CaCdSe2 in #141
functional: r2SCAN+rVV10
calculated Eg: 1.71 eV

La6GaSi2 in #71
functional: r2SCAN
intensity reflection coefficient at 450 nm: 55 %
intensity reflection coefficient at 550 nm: 57 %
intensity reflection coefficient at 633 nm: 58 %
intensity reflection coefficient at 650 nm: 58 %

SrAsS3 in #1
functional: r2SCAN+rVV10
As–S nearest-neighbor distance: 2.15 Å
Sr–S nearest-neighbor distance: 2.96 Å

Re3Fe7Ni2Pd2 in #99, with the lattice vectors of Mn3Fe7Ni2Pd2
functional: PBEsol
density of states N(E) averaged over approximately EF ± 0.4 eV: 1.069 states/eV per atom
spin polarisation near the Fermi level: -20.71 %
max. atomic spin moment ms: 2.686 Bohr magnetons

Ba3SnS4 in #25
functional: r2SCAN+rVV10
formation energy per atom: -1.94 eV/atom

Pt3In5 in #87, neutral vacancy on the platinum sublattice (V_Pt)
functional: r2SCAN
M_tot(with vacancy) − M_tot(pristine): 0.00 Bohr magnetons

Ca2ScO3 in #71
functional: r2SCAN
bulk modulus: 138 GPa

C18H15AgN4O4 in #2, n-type carriers
functional: HSE06 with spin–orbit coupling
remark: The electrons are so heavy that they may hop rather than move in bands, which the calculation assumes
thermoelectric power at 900 K and a carrier density of 1e+18 cm⁻³: -785 μV K⁻¹
thermoelectric power at 900 K and a carrier density of 1e+19 cm⁻³: -587 μV K⁻¹
thermoelectric power at 900 K and a carrier density of 1e+20 cm⁻³: -388 μV K⁻¹
thermoelectric power at 900 K and a carrier density of 1e+21 cm⁻³: -187 μV K⁻¹

amorphous Si35H29C24N12 at 2.510 g/cm³
functional: r2SCAN with HSE06's shift
remark: a learned potential made the glass; this method failed a lab check: refractive index
refractive index at 633 nm: 2.304

SbAsSe3 in #14, light: 638, lifetime: 1, gap: HSE06, bands: semilocal
functional: a photovoltaic cell's simulation (drift-diffusion, with HSE06's gap and AMSET on r2SCAN's bands)
PCE under a 638 nm laser: 20.4 %
PV cell open circuit voltage under laser light (λ = 638 nm): 1.08 V
short-circuit current per unit incident power under 638 nm laser illumination: 264 mA/W
FF (laser, λ = 638 nm): 72 %

ordered Zr0.6Hf0.4S1.4Se0.6 in #156, with the lattice vectors of Zr3Pt2S7Se3
functional: r2SCAN+D3(BJ)
nearest-neighbor distance averaged over all atoms: 2.569 Å
average nearest-neighbor distance at the 6-coordinate Hf site: 2.558 Å

Fm-3m YSe(100) on F-43m InP(100), fit 2
functional: r2SCAN+rVV10
shortest nearest-neighbor distance across the interface: 2.67 Å
interfacial dipole shift: -3.54 eV

Li14P2O3N6 in P-3
functional: r2SCAN
frequency of the strongest IR mode: 965 1/cm
highest infrared intensity among the vibrational modes: 4663 km/mol
total infrared absorption intensity: 16162 km/mol
max. polar LO freq.: 1063 1/cm

NiSi2(111) grown on ScN(100)
functional: r2SCAN+rVV10
shortest nearest-neighbor distance across the interface: 1.84 Å
interfacial dipole shift: 1.44 eV

CdSnSbP in #24
functional: r2SCAN+rVV10
avg. Bader charge (Cd): 0.50 e
avg. Bader charge (Sn): 0.70 e
avg. Bader charge (Sb): -0.37 e
avg. Bader charge (P): -0.83 e

V2WSi2 in #127
functional: r2SCAN
mean imaginary part of the interband dielectric function from 800 to 2500 nm: 39

hcp Al in #194, substitutional arsenic (As_Al), substitution level 1/36
functional: PBEsol
remark: doubtful
substitution energy E_sub: 0.38 eV

SrGeN2 in #15
functional: r2SCAN
elastic constant C11: 203 GPa
elastic constant C12: 94.4 GPa
elastic constant C13: 63.9 GPa
elastic constant C22: 202 GPa
elastic constant C23: 63.6 GPa
elastic constant C33: 267 GPa

Mg2Y3 in #123, at 3 GPa
functional: HSE06
calculated Eg: 0.00 eV

NbPt2Cu in Pmmn
functional: r2SCAN
average formation energy E_f for a vacancy set: 1.62 eV

CsAu2P in I41/amd
functional: HSE06
calculated Eg: 1.64 eV

CuN4H12I4 in #12
functional: r2SCAN+rVV10
me* at 28° from [101]: 1.0 m0
effective mass of electrons along the crystallographic b axis: 30 m0

C8H24As6BiN2RbS12 in #148
functional: r2SCAN+rVV10
average volume per atom: 14.2 Å^3/atom

FeTa2S6 in #8
functional: r2SCAN with spin–orbit coupling
remark: The undoped crystal's own electrons and holes change the coefficient by 10 μV/K or more up to 10¹⁸ per cm³ at 900 K, and the second set's often at heavier doping and lower temperature too. Those values hang on the gap, and on giving electrons and holes the same relaxation time. r2SCAN usually makes a gap too narrow
undoped Seebeck coefficient at 900 K: 31 μV K⁻¹